Calculated properties

[r²SCAN] Ca3Pd4In4 (#71): width of the hyperbolic frequency range = 0.00 eV, avg. Im ε_inter for λ from 800 to 2500 nm = 38
[r²SCAN] CuAu-type MgIn, (1 0 0) slab, top layer a half-occupied layer of Mg, then In: outward relaxation of surface Mg atoms relative to the slab center = -0.22 Å